Computed values

DFT-r2SCAN predicts that Ag3AsO4 [R3c, rhombohedral] (remark: signs depend on the cell's orientation) has a piezoelectric modulus e15 of -0.07 C/m2, a piezoelectric modulus e22 of -0.27 C/m2, a piezoelectric modulus e31 of -0.02 C/m2 and a piezoelectric modulus e33 of 0.15 C/m2.

DFT-r2SCAN gives Hf2TaRh [P4/mmm] a ħω_p of 4.76 eV, an rms Fermi velocity ⟨v_F²⟩^(1/2) of 4.82 ×10⁵ m/s, a ρ0λ product of 11.2 ×10⁻¹⁶ Ω m², a lowest plasma frequency ωp of 2.98 eV, an ωp,max of 5.43 eV and a resistivity × MFP along the best axis of 8.81 ×10⁻¹⁶ Ω m².

DFT-r2SCAN predicts that Cs3NiH5 [P4/mbm, tetragonal] has a number of 5p electrons per cesium atom in filled states of 6.0, a Cs 5p-band center vs. VBM (occupied states) of -9.18 eV, a number of 3d electrons per nickel atom in filled states of 8.9, a Ni 3d-band center vs. VBM (occupied states) of -0.70 eV, a number of 1s electrons per hydrogen atom in filled states of 1.5 and a H 1s-band center vs. VBM (occupied states) of -2.68 eV.

DFT-PBEsol predicts that Ca2Au2AsSb [P3m1, trigonal] has an average volume per atom of 22.8 Å³/atom.

r²SCAN+rVV10 predicts that C7H13N3O3 [P21, monoclinic] has an energy above hull (E_hull) of 120 meV/atom, an atomization energy per atom of 4.52 eV per atom and a calculated density of 1.43 g/cc.

DFT-r2SCAN predicts that LiSbO3 [Pnna, orthorhombic] has a wavenumber of the highest-lying longitudinal polar phonon of 792 cm-1.

DFT-r2SCAN predicts that BaAg2Ge2 [I4/mmm] has a spectral reflectance R(λ) at 450 nm of 43 %, a spectral reflectance R(λ) at 550 nm of 43 %, a spectral reflectance R(λ) at 633 nm of 41 % and a spectral reflectance R(λ) at 650 nm of 41 %.

DFT-HSE06 predicts that Eu7Cl2F12 [P-6, hexagonal] has an optical dielectric constant of 2.79, a RI of 1.67, a Δn of 0.009, a normal-incidence reflectivity from ε∞ of 0.063 and an electronic part of the polarisability (αel) of 30.0 Å³ per formula unit.

HSE03 gives TiVMn4 [P-3m1, trigonal] (lattice parameters set to TiNbMn4 values) a N(E) within ~0.4 eV of EF of 1.026 states/eV per atom.

DFT-PBEsol predicts that CaPbTi2O6 [Pmc21, orthorhombic] has a calculated density of 6.24 g/cc and a decomposition energy ΔEd (compound minus competing phases) of 17 meV/atom.

r²SCAN+rVV10 gives Nb5Se2 [I4/mmm] a calculated density of 7.83 g/cc.

r²SCAN+rVV10 gives K3U2ZrS6 [C2/m] an electronic density of states N(EF) with SO coupling of 0.39 per eV per atom.

DFT-r2SCAN gives La3YbCu2O8 [P4mm, tetragonal] an average volume per atom of 13.7 Å³/atom.

r²SCAN+rVV10 predicts that Tl3Pu3HfS8 [R-3m] has a calculated VBM–CBM gap of 0.72 eV.

DFT-r2SCAN predicts that Sr3Ga3Ge2NbO14 [P321, trigonal] has a relative change in cell parameter a (%) for a relative volume change of 1% of 0.39 and a relative change in cell parameter c (%) for a relative volume change of 1% of 0.22.

DFT-r2SCAN predicts that LaNb(PO4)2(SO4) [Cc, monoclinic] has a stiffness matrix element C46 of -18.2 GPa.

HSE06 with spin–orbit coupling gives holes in CsBO2 [R-3c, rhombohedral] (remark: The holes are so heavy that they may hop rather than move in bands, which the calculation assumes) a thermopower S with 1e+18 carriers/cm³ at room temperature of 760 uV/K, a thermopower S with 1e+19 carriers/cm³ at room temperature of 562 uV/K, a thermopower S with 1e+20 carriers/cm³ at room temperature of 363 uV/K and a thermopower S with 1e+21 carriers/cm³ at room temperature of 164 uV/K.

PBEsol+DMFT at 600 K with a fixed double counting gives ZnVN2 [I-42d] (double counting: fixed, bands: pbesol, kelvin: 600) a magnetic-ion character at the poorer band edge in DMFT, set to 0 if gapless or if a wide band determines the gap of 0.00 %.

PET-OMAD-S+D3(BJ) (machine-learned potential) gives CsRb2Au3As2 [R-3m, rhombohedral] a VRH shear modulus G of 10.44 GPa, a Young's modulus (Voigt–Reuss–Hill average) of 27.98 GPa, a c11 of 44.30 GPa, a c12 of 15.87 GPa, a c13 of 21.92 GPa and a c33 of 59.54 GPa.

DFT-r2SCAN predicts that Li2B2S5 [Cmcm, orthorhombic] (at 300 kelvin) has a lattice contribution to the thermal conductivity of 2.3 W/(m K), a phonon thermal conductivity of the isotopically pure crystal of 2.3 W/(m K), a lattice thermal conductivity at a crystallite size of 100 nm of 1.8 W/(m K), a thermal diffusivity α (lattice only) of 1.4 mm²/s and a CV of 1.62 MJ/(m³ K).

r²SCAN with HSE06 band edges gives the O vacancy (V(O)) in ordered Ba0.5Ca0.5O [Pnma, orthorhombic] (4c site (0.16, 0.25, 0.75)) (remark: further charges may be stable) a ZPL (h⁺ capture at q = +1) of 2.34 eV, a structural relaxation energy after a defect of charge +1 captures a hole of 0.79 eV, a ⟨ħω⟩ (h⁺ capture, initial q = +1) of 43 meV, a lower bound on the HR factor for hole capture at charge +1 of 18.4, a classical NMP hole-capture barrier (initial charge state +1) of 0.77 eV and a PL peak position for radiative hole capture by the +1 charge state of 1.55 eV.

DFT-r2SCAN gives Ag2ZnSiSe4 [I-4, tetragonal] a main component Vzz of the EFG tensor at Se of 23.9 ×10²¹ V/m² and a selenium electric field gradient (EFG) asymmetry parameter of 0.42.

DFT-r2SCAN gives the (11-20) surface of RbLi2SbBr6 [R-3] (10.3 Å film) a surface IP of 6.68 eV.

r²SCAN+rVV10 predicts that HoHg(110) [Pm-3m] deposited on NbBO4(110) [I41/amd] (remark: this method failed a lab check: work of separation) has an ideal work of separation (W_sep) of 2.40 J/m^2.

DFT-PBEsol predicts that YLu5WO12 [P1, triclinic] has an average volume per atom of 12.7 Å³/atom.

DFT-r2SCAN predicts that HfZr3Nb [P-1, triclinic] has a N_5d(EF) of Hf in states/(eV·Hf atom) of 0.94, a N_4d(EF) of Zr in states/(eV·Zr atom) of 1.01 and a N_4d(EF) of Nb in states/(eV·Nb atom) of 1.17.

r²SCAN+rVV10 predicts that BiGaAl2S6 [C2/c] has a Pugh's ratio B/G of 1.74, a longitudinal sound velocity of 3.16 km/s, a shear wave velocity of 1.80 km/s, a mean sound speed of 2.01 km/s, a characteristic Debye temperature Θ of 206 K and a minimum lattice thermal conductivity of 0.45 W/(m K).

r²SCAN+rVV10 predicts that CaSn2O3 [Pnma] (at 300 K) has a median speed of heat-carrying phonons along the lowest-κ direction of 1.4 km/s and a median lifetime of heat-carrying phonons along the direction of lowest thermal conductivity of 66 ps.

DFT-HSE06 gives Au3CuIn2 [P3m1, trigonal] (remark: doubtful: it includes the strain energy of another functional's geometry) a formation energy of -0.01 eV per atom.

DFT-r2SCAN gives Zr5Zn4Al [P4/mmm, tetragonal] a main component Vzz of the EFG tensor at Al of -1.67 ×10²¹ V/m², an aluminum electric field gradient (EFG) asymmetry parameter of 0.00, a magnitude of CQ(Al) of 5.92 MHz and a maximum aluminum nuclear quadrupole resonance (NQR) frequency of 1.78 MHz.

r²SCAN+rVV10 predicts that ZnSc2Mo3N6 [P3m1, trigonal] (remark: the magnetic order is undecided) has a max. atomic moment of 0.14 μB, a saturation magnetic polarisation Js of 0.00 T, a magnitude of the spin polarization at the Fermi level of 0.00 % and a FM stabilisation energy against the most favourable competing order of 0.0 meV per magnetic atom.

MGGAC predicts that C14H6Br2O2 [P-1] (at 8 GPa) has a calculated VBM–CBM gap of 1.18 eV.